Task: estimate the r²SCAN result for HgWO4 (P2/c, #13).
Answer: volume of the conventional unit cell 157.3 Å³ and number of formula units Z 2

Q: What does r2SCAN+rVV10 give for CsKSc2I6 (P-6, #174)?
A: The volume of the conventional unit cell is 386.5 Å³ and the number of formula units Z is 1.

Task: estimate the PET-OMAD-S (machine-learned potential) result for Y2MgAl (P4/mmm, #123).
Answer: volume of the conventional unit cell (Z = 1) 98.09 Å³ and volume per atom 24.52 Å³

Q: What does HSE12 give for WAgGa (P4/nmm)?
A: The volume of the conventional unit cell (Z = 2) is 97.36 Å³.